r2SCAN meta-GGA run on NiIn6 (space group P4/mmm, #123) finished: mass density = 7.613 g/cm³, average distance from Ni to its 8 nearest neighbors = 2.712 Å
r2SCAN+rVV10 run on Ac2NpN2Te2 (space group C2/m), 237Np Mössbauer spectrum finished: Np IS vs. NpAl2 = 0.00 mm/s
HSE06 with spin–orbit coupling run on SrRh2Ga2 (space group Fddd, #70) finished: intrinsic carrier conc. (T = 300 K) = 3.2e+18 per cm³, intrinsic carrier conc. (T = 600 K) = 2.4e+19 per cm³, intrinsic carrier conc. (T = 900 K) = 9.3e+19 per cm³
r2SCAN meta-GGA run on Rh2PtZn8 (space group Immm, #71) finished: EFG tensor eigenvalue Vzz for Rh = 5.12 ×10²¹ V/m², quadrupole asymmetry parameter for rhodium = 0.35
r2SCAN with HSE06 band edges run on BT2 (space group Pnma, #62), interstitial O, at the chemical potential limit most favorable to the defect finished: E_f(q = +1, EF = E_VBM) = 0.84 eV, E_f(q = 0, EF = E_VBM) = 1.96 eV, E_f(q = -1, EF = E_VBM) = 5.32 eV, E_f(q = -2, EF = E_VBM) = 8.00 eV
r2SCAN meta-GGA run on Sr3Cu4Sn4 (space group I-43m, #217) finished: magnitude of e²qQ/h at the Cu site = 0.498 MHz, highest Cu NQR frequency = 0.249 MHz, EFG tensor eigenvalue Vzz for Sn = -3.13 ×10²¹ V/m², quadrupole asymmetry parameter for tin = 0.00
GFN1-xTB (tight binding) run on Pd7Au (space group Fm-3m) finished: cell volume per atom = 16.2 Å^3/atom
HSE06 hybrid DFT run on Pd3Cu (space group P63/mmc, #194) finished: frequency of the lowest Γ-point optical mode (negative values denote imaginary frequencies) = 76.19 cm-1
r2SCAN+U+rVV10 run on Rb2FeSnCl6 (space group Immm, #71) finished: E(VB) − E(VB−1) in the spin channel of the valence-band maximum = 0.38 eV
r2SCAN meta-GGA run on Nb4SiBi2 (space group I4/mcm) finished: plasma frequency = 3.11 eV, rms Fermi velocity ⟨v_F²⟩^(1/2) = 3.45 ×10⁵ m/s, bulk resistivity × electron mean free path = 19.3 ×10⁻¹⁶ Ω m², minimum plasma energy ħω_p = 2.55 eV, largest principal plasma frequency = 4.00 eV, best-axis ρλ = 12.8 ×10⁻¹⁶ Ω m²
r2SCAN, from the Fermi surface run on Sr4TlSn3 (space group Pmm2, #25) finished: average plasma frequency ωp = 2.17 eV
r2SCAN+rVV10 with HSE06 band edges run on Sr2YAlTe5 (space group Cmc21, #36), Sr vacancy defect, Wyckoff position 4a (0, 0.12, 0) (remark: further charges may be stable) finished: ZPL energy for electron capture by the -1 charge state = 1.14 eV, structural relaxation energy after a defect of charge -1 captures an electron = 0.36 eV, mean phonon energy ħω for electron capture at q = -1 = 16 meV, Huang–Rhys factor S (lower bound, electron capture, q = -1) = 23.2, classical barrier for nonradiative electron capture in the -1 charge state = 0.42 eV, luminescence band maximum for radiative capture of an electron by the defect with charge -1 = 0.78 eV
r2SCAN meta-GGA run on strontium yttrate (space group Cmcm, #63) finished: percentage change in lattice constant a for a volume change of 1% = 0.32, percent change in lattice parameter b per 1% change in volume = 0.28, percent c-axis strain at 1% volumetric strain = 0.40
r2SCAN meta-GGA run on MnNi3Ga2 (space group P4/mmm, #123) finished: imaginary part of the interband dielectric function at 0.5 eV = 82, imaginary part of the interband dielectric function at 0.75 eV = 44, imaginary part of the interband dielectric function at 1 eV = 31, imaginary part of the interband dielectric function at 1.25 eV = 22, imaginary part of the interband dielectric function at 1.5 eV = 15, imaginary part of the interband dielectric function at 2 eV = 11
r2SCAN meta-GGA run on ScRhGe (space group P-62m, #189) finished: plasma frequency = 4.09 eV, rms Fermi velocity ⟨v_F²⟩^(1/2) = 5.58 ×10⁵ m/s, bulk resistivity × electron mean free path = 17.9 ×10⁻¹⁶ Ω m², minimum plasma energy ħω_p = 1.57 eV, largest principal plasma frequency = 6.73 eV, best-axis ρλ = 6.91 ×10⁻¹⁶ Ω m²
r2SCAN meta-GGA run on PtSeTe (space group C2/m, #12), (010) surface plane, 6.0 Å thick finished: density of states within about 0.2 eV of the Fermi energy = 0.551 states/eV per atom
r2SCAN with HSE06 band edges run on cotunnite-type calcium difluoride, Ca vacancy defect finished: transition level ε(-/2-) measured from the VBM = 3.10 eV, transition level ε(-/2-) measured down from the CBM = 6.92 eV
r2SCAN meta-GGA run on NbNi3Al2 (space group P4/mmm) finished: magnitude of e²qQ/h at the Al site = 0.506 MHz, highest Al NQR frequency = 0.152 MHz
r2SCAN+rVV10 run on Li3LaTe3 (space group R-3, #148) finished: EFG tensor eigenvalue Vzz for Li = -0.016 ×10²¹ V/m², quadrupole asymmetry parameter for lithium = 0.61, magnitude of e²qQ/h at the Li site = 0.015 MHz, highest Li NQR frequency = 0.008 MHz, EFG tensor eigenvalue Vzz for La = -0.97 ×10²¹ V/m², quadrupole asymmetry parameter for lanthanum = 0.00
r2SCAN meta-GGA run on strontium contact to aluminum antimonide (001) finished: γ_int = -3.04 J/m2
DFT-LDA run on BaPdSi3 (space group I4mm, #107) finished: density of states within about 0.2 eV of the Fermi energy = 0.355 states/eV per atom
r2SCAN+U run on MnFeTi2O6 (space group P1, #1), 600 K finished: frequency at 50% cumulative lattice thermal conductivity = 76 cm-1, frequency at 90% cumulative lattice thermal conductivity = 237 cm-1
LDA+SOC run on AuAl (space group Pnma), (010) surface, 5.3 Å film finished: E_surf = 1.42 J/m2
r2SCAN+rVV10 run on C12H23N2P (space group Cmc21, #36) finished: EFG tensor eigenvalue Vzz for P = -14.9 ×10²¹ V/m², quadrupole asymmetry parameter for phosphorus = 0.68
PET-MAD-S 1.6 (machine-learned potential) run on Li2ScBiTe4 (space group P2/m, #10) finished: cell volume per atom = 28.1 Å^3/atom
r2SCAN meta-GGA run on lithium borocarbide (space group F-43m, #216), (110) surface plane finished: E_surf = 0.60 J/m2
r2SCAN meta-GGA run on Mg3Au4In4 (space group Immm, #71) finished: hyperbolic bandwidth = 0.00 eV, average interband ε₂ between 800 and 2500 nm = 65
r2SCAN meta-GGA run on MgGa2SiN4 (space group Pmm2, #25) finished: cell volume per atom = 11.1 Å^3/atom
r2SCAN+rVV10 run on PdPS (space group Pbcn) finished: modulus of rigidity = 33 GPa, modulus of elasticity = 85 GPa
r2SCAN meta-GGA run on TbMoO4F (space group P21/c, #14) finished: highest infrared-active longitudinal optical mode frequency = 995 cm-1
r2SCAN+rVV10 run on Ag2SiTe3 (space group P21/c, #14) finished: calculated energy band gap = 0.76 eV
r2SCAN with HSE06 band edges run on Ca3AsN (space group Pnma), La on Ca's site, site 4c at 0.01 0.25 0.04, in the growth that favours it most (remark: further charges may be stable) finished: E_f(q = +1, EF = E_VBM) = -1.15 eV, E_f(q = -1, EF = E_VBM) = 2.54 eV